Calculated properties

monoclinic B3 Fe2 Mn1 (C2) was studied in r2SCAN meta-GGA, where its magnetic moment equals 6.32 μB per formula unit.

orthorhombic K1 Ni2 S3 (Cmcm) was studied in r2SCAN meta-GGA, where its magnetic moment equals 0.00 μB per formula unit.

Within r2SCAN meta-GGA, MgPt3O6 (Cmmm) is found to have a magnetic moment of 0.00 μB per formula unit.

Within r2SCAN meta-GGA, hexagonal Fe3 Ga1 Sn2 (P6/mmm) is found to have a magnetic moment of 0.00 μB per formula unit.

Within r2SCAN meta-GGA, L12 GdAl3 is found to have a total magnetic moment of 0.00 μB/formula unit.

Within LAK, monoclinic Cr1 Li1 S2 (C2/m) is found to have a magnetic moment of 0.00 μB per formula unit.

Within r²SCAN+U, monoclinic Cr1 La1 O6 Sb1 (Cc) is found to have a net moment of 0.00 μB per formula unit.

monoclinic Mn1 Sb2 Zr1 (C2/m) was studied in r2SCAN meta-GGA, where its total magnetic moment per formula unit equals 0.00 μB.

Within GAM, trigonal S2 Te4 V3 (P3m1) (remark: another spin order may be lower) is found to have a total spin moment per formula unit of 3.25 μB.

Within r2SCAN meta-GGA, BaInO2Cl (P63/mmc) is found to have a magnetic moment of 0.00 μB per formula unit.

Within r2SCAN meta-GGA, tetragonal Ge1 N1 Sc3 (P4/mbm) is found to have a net magnetic moment of 0.82 μB per formula unit.

Within r²SCAN+rVV10, orthorhombic Cl12 Os1 Se2 (Fdd2) is found to have a net moment per formula unit of 0.00 μB.

monoclinic Cl5 Cu1 Pu1 Rb1 (C2/c) was studied in r²SCAN+U, where its total magnetic moment per formula unit equals 5.00 μB.

Within r²SCAN+rVV10, hexagonal B1 Fe2 O12 P3 (P63/m) (remark: in its own antiferromagnetic order) is found to have a total magnetic moment per formula unit of 0.00 μB.

Within r²SCAN+rVV10, La21Ga20 (Cmmm) (remark: the magnetic order is undecided) is found to have a net moment of 3.92 μB/formula unit.

tetragonal P1 Pt3 Sr1 (P4mm) was studied in r2SCAN meta-GGA, where its magnetic moment per formula unit equals 0.00 μB.

AgF2 (Pna21) was studied in r2SCAN meta-GGA, where its net moment per formula unit equals 0.00 μB.

Within GGA-PBE, rhombohedral Al1 Cr3 O6 (R3) is found to have a total magnetic moment of 3.0 μB per formula unit.

Within HSE06 hybrid DFT, tetragonal Cd2 Cu9 Pr1 (P4/mbm) (remark: another spin order may be lower) is found to have a magnetic moment of 2.11 μB/formula unit.

Within r2SCAN meta-GGA, Mg6AgTl (P-6m2) is found to have a magnetic moment of 0.00 μB per formula unit.

LiSr2FeN2 (P42/mmc) was studied in r2SCAN meta-GGA, where its magnetic moment equals 3.0 μB per formula unit.

Within r2SCAN meta-GGA, monoclinic Hf1 Pd2 Ti1 (P21/m) is found to have a magnetic moment of 0.00 μB per formula unit.

cubic Gd1 Hg1 (Pm-3m) was studied in GGA-PBEsol, where its magnetic moment equals 7.49 μB/formula unit.

Within r2SCAN meta-GGA, monoclinic Ga1 In1 N2 O1 Zn1 (Cc) is found to have a total magnetic moment per formula unit of 0.00 μB.

Within r²SCAN+rVV10, CaLa2Zn8 (Immm) is found to have a total magnetic moment of 0.00 μB per formula unit.

Within r2SCAN meta-GGA, monoclinic Ga4 S7 Zn1 (C2) is found to have a net magnetic moment of 0.00 μB per formula unit.

cubic Co1 Cr4 S8 Zn1 (F-43m) was studied in r2SCAN meta-GGA, where its net moment per formula unit equals 9.00 μB.

Within GGA-PBE, LaCrP3 (P63/mmc) (remark: another spin order may be lower) is found to have a magnetic moment per formula unit of 1.38 μB.

Within HSEsol, ScInSe2 (R-3m) is found to have a total spin moment per formula unit of 0.00 μB.

Fe6PtPd (Fm-3m) was studied in AM05 (remark: another spin order may be lower), where its total magnetic moment equals 16.54 μB per formula unit.

Within r²SCAN+rVV10, orthorhombic Ca1 Cd2 S3 (Imm2) is found to have a total magnetic moment per formula unit of 0.00 μB.

triclinic As1 Li1 O5 Pt1 (P-1) was studied in r2SCAN meta-GGA, where its magnetic moment equals 0.00 μB/formula unit.